First-principles data

Ag2SiO3 (P212121) was studied in r2SCAN+SOC (remark: The undoped crystal's own electrons and holes change the coefficient by 10 μV/K or more up to 10¹⁹ per cm³ at 900 K, and the second set's often at heavier doping and lower temperature too. Those values, of which some even have their sign reversed, hang on the gap, and on giving electrons and holes the same relaxation time. r2SCAN usually makes a gap too narrow. HSE06 gives these bands a gap of 2.00 eV), where its intrinsic Seebeck coefficient at 600 K with DOS scattering equals -842 μV/K and its intrinsic Seebeck coefficient at 900 K with DOS scattering equals -565 μV/K.
Within r2SCAN+rVV10, BaTeS₃ (No. 62) is found to have a mean Bader effective charge QB of Ba of 1.55 e, a mean Bader effective charge QB of Te of 1.17 e and a mean Bader effective charge QB of S of -0.91 e.
Within r2SCAN shifted to the HSE06 gap, LiSmO2 (P21/c) (remark: 4f levels left out) is found to have a direct absorption edge (α = 1 μm⁻¹) of 5.77 eV, a computed energy difference ΔE (absorption onset minus band gap) of 0.57 eV, a direct absorption edge (α = 10 μm⁻¹) of 6.22 eV, a direct optical absorption coefficient α at λ = 589 nm of 0.00 per μm and a limiting efficiency of a 0.5-micrometre-thick solar cell based on the direct absorption spectrum of 0.0 %.
Within DFT-r2SCAN, CaHgSn₂P₂ (No. 164) is found to have a computed VBM–CBM gap of 0.00 eV.
Within DFT-r2SCAN, the (011̄1) facet of LiYCu₂P₂ (No. 164) (terminated by half a plane of Li, with Cu beneath) is found to have a surface energy σ of 0.87 J/m2.
CsTlB₂Cl₈ (No. 148) was studied in r2SCAN shifted to the HSE06 gap+SOC, where its static index of refraction (electronic only) equals 1.74, its electronic contribution to the dielectric constant equals 3.01, its index of refraction at 589 nm equals 1.76, its long-wavelength birefringence equals 0.008, its Δn at 589 nm equals 0.009 and its Abbe number Vd equals 39.
Within DFT (LDA), Zr₂Sn₃S₅Se₅ (No. 8) is found to have a D(E) averaged from about 0.4 eV below to about 0.4 eV above EF of 0.237 states/eV per atom.
FePaTcO₆ (No. 163) was studied in DFT-HSE06, where its computed smallest direct gap equals 2.40 eV.
Be₂TeSe (No. 115) was studied in r2SCAN+rVV10, where its magnetic moment per atom equals 0.00 μB per atom.
Electrons in Pt₅InP (No. 123) was studied in r2SCAN+SOC (remark: The undoped crystal's own electrons and holes change the coefficient by 10 μV/K or more up to 10²¹ per cm³ at 300 K, up to 10²¹ at 600 K and up to 10²¹ at 900 K, and the second set's often at heavier doping and lower temperature too. Those values hang on the overlap, and on giving electrons and holes the same relaxation time. r2SCAN can close a real gap. HSE06 gives these bands no gap), where its 300 K Seebeck coefficient when doped to 1e+18 carriers per cubic centimeter equals 0 μV/K, its 300 K Seebeck coefficient when doped to 1e+19 carriers per cubic centimeter equals 0 μV/K, its 300 K Seebeck coefficient when doped to 1e+20 carriers per cubic centimeter equals -1 μV/K and its 300 K Seebeck coefficient when doped to 1e+21 carriers per cubic centimeter equals -5 μV/K.
Within r2SCAN+rVV10, BaSrZnTe₃ (No. 62) is found to have a formation energy relative to the convex hull of 39 meV atom⁻¹, a cohesive energy of 3.75 eV atom⁻¹, a density ρ of 5.44 g/cm^3 and a SOC-corrected formation energy of -1.516 eV atom⁻¹.
SbP₅O₁₄ (No. 62) was studied in DFT-r2SCAN, where its Vzz at the Sb nucleus equals 5.10 ×10²¹ V/m², its electric field gradient asymmetry η at the antimony nucleus equals 0.29, its absolute value of eQV_zz/h at the antimony nucleus equals 67.0 MHz and its highest Sb NQR frequency equals 19.8 MHz.
Within DFT-r2SCAN, Mg₂PdSi₂ (No. 12) is found to have a wavelength of the reflectance dip of 610 nm and a reflectance at the local minimum of the reflection spectrum of 44 %.
Sr₂ScWO₆ (No. 14) was studied in r2SCAN+U, where its absolute value of eQV_zz/h at the scandium nucleus equals 14.6 MHz, its highest Sc NQR frequency equals 3.08 MHz, its Vzz at the W nucleus equals 13.0 ×10²¹ V/m² and its electric field gradient asymmetry η at the tungsten nucleus equals 0.29.
HfTi₃CN₃ (No. 221) was studied in DFT-r2SCAN, where its shear elastic modulus equals 200 GPa, its Young modulus equals 485 GPa, its Poisson ratio (ν) equals 0.21, its density ρ equals 7.62 g/cm^3, its bulk modulus equals 283 GPa and its AU equals 0.09.
Within DFT-r2SCAN, CaSbF5 (C2/c) is found to have a ΔEf of -3.07 eV atom⁻¹.
Within r2SCAN+rVV10, the (101̄2) facet of CsCu₃Se₃ (No. 193) is found to have a surface energy σ of 0.17 J/m2.
Within DFT-HSE06, HgCdSe₂ (No. 115) is found to have a computed VBM–CBM gap of 0.64 eV.
Within DFT-r2SCAN, ScNbFe4 (F-43m) is found to have a dNN(Fe–Fe) of 2.46 Å, a minimum Nb–Fe interatomic distance of 2.89 Å and a minimum Sc–Fe interatomic distance of 2.89 Å.
TlCd₃O₄ (No. 31) was studied in DFT-r2SCAN, where its Im ε_inter at ħω = 3 eV equals 3.4 and its Im ε_inter at ħω = 5 eV equals 2.5.
Within r2SCAN+SOC, Y2AgP2O (C2/m) (remark: The undoped crystal's own electrons and holes change the coefficient by 10 μV/K or more up to 10¹⁹ per cm³ at 300 K, up to 10²⁰ at 600 K and up to 10²⁰ at 900 K, and the second set's often at heavier doping and lower temperature too. Those values, of which some even have their sign reversed, hang on the gap, and on giving electrons and holes the same relaxation time. r2SCAN usually makes a gap too narrow. HSE06 gives these bands a gap of 0.35 eV) is found to have a 300 K conductivity-to-relaxation-time ratio (undoped) of 0.31 ×10¹⁸ per Ω m s, a 600 K conductivity-to-relaxation-time ratio (undoped) of 2.4 ×10¹⁸ per Ω m s and a 900 K conductivity-to-relaxation-time ratio (undoped) of 5.7 ×10¹⁸ per Ω m s.
Within DFT-HSE06, Cd₃Hg₂S₅ (No. 160) (-1% [0001] uniaxial strain) is found to have a mean atomic volume of 25.6 Å3/atom.
Within DFT-r2SCAN, Na₃Ag₅F₈ (No. 166) is found to have a formation energy relative to the convex hull of 20 meV atom⁻¹, a cohesive energy of 3.35 eV atom⁻¹ and a density ρ of 5.70 g/cm^3.
RhGaGe (No. 46) was studied in DFT-r2SCAN, where its mean Bader effective charge QB of Rh equals -0.69 e, its mean Bader effective charge QB of Ga equals 0.51 e and its mean Bader effective charge QB of Ge equals 0.18 e.